| Compound | Symmetry | System | Method | Remark | Result |
|---|---|---|---|---|---|
| Y₂ZrSe₅ | Pnma, no. 62 | - | r2SCAN shifted to the HSE06 gap | - | na(589 nm) 3.43; real part of the refractive index for E ∥ b at 589 nm 3.58; refractive index for 589 nm light polarised parallel to the c-axis 3.41 |
| Sc4Bi3Te | Cmmm | - | PBEsol+SOC | - | superconducting transition temperature for μ* = 0.10 0.00 K; superconducting transition temperature for μ* = 0.16 0.00 K |
| La₄Ni₃PtSn₂ | Cm, no. 8 | - | vdW-DF-cx | doubtful: it includes the strain energy of another functional's geometry | formation energy -0.64 eV/atom |
| La₂RuAu | Amm2, no. 38 | - | r2SCAN | - | EFG asymmetry (Ru) 0.99; magnitude of e²qQ/h at the Ru site 48.1 MHz; highest pure quadrupole resonance frequency of ruthenium 12.7 MHz |
| AlB2-type YSi₂(101̄1) contact to Au₂O₃(010) | - | - | r2SCAN+rVV10 with HSE06 band edges | this method failed a lab check: a barrier's change between two metals on one substrate | electron Schottky barrier 1.64 eV; hole Schottky barrier 0.86 eV |
| Mn₂W₅ | C2/m, no. 12 | constrained to the V₂W₅ lattice | r2SCAN | - | average DOS within approximately ±0.2 eV of the Fermi level 0.714 states/eV per atom; near-EF spin polarization 38.92 %; max. atomic spin moment ms 2.749 μ_B |
| HfRuGa₅ | P4/mmm, no. 123 | - | r2SCAN | - | Vzz(Hf) -11.6 ×10²¹ V/m²; EFG asymmetry (Hf) 0.00; magnitude of e²qQ/h at the Hf site 945 MHz; highest pure quadrupole resonance frequency of hafnium 203 MHz; Vzz(Ru) 1.45 ×10²¹ V/m²; EFG asymmetry (Ru) 0.00 |
| La₃CBr₅ | C2/c, no. 15 | - | r2SCAN+rVV10 | - | effective electron mass in the b direction 1.2 m_0; electron effective mass along a direction 7° from [101] 1.3 m_0; electron effective mass along a direction 6° from [101̄] 2.3 m_0 |
| ScPo (scandium polonide) | Fm3̄m, no. 225 | start: r²SCAN | G₀W₀@r2SCAN | - | G0W0 electron lifetime at 2 eV 1.0 fs; hot-electron inelastic mean free path at 2 eV calculated with G0W0 0.5 nm; hot-electron inelastic mean free path at 5 eV calculated with G0W0 0.8 nm |
| PbSb₂O₆(112̄0) on an InSe(0001) (P6₃/mmc) substrate | - | - | r2SCAN+rVV10 | - | separation work 0.258 J/m2; shortest nearest-neighbour distance across the interface 2.95 Å; interface dipole 0.229 eV |
| Ga₇AlSe₆S₂ | P3m1, no. 156 | neutral Se vacancy (site 6 of 6), supercell size: 48 atoms | HSE06+D3(BJ) | - | computed largest spacing between adjacent energy levels near the Fermi level 1.324 eV; computed energy separation between the highest filled and lowest empty states 1.324 eV |
| CoPtTaO₆ | P4₂nm, no. 102 | - | r2SCAN+U | - | formation energy -1.78 eV/atom |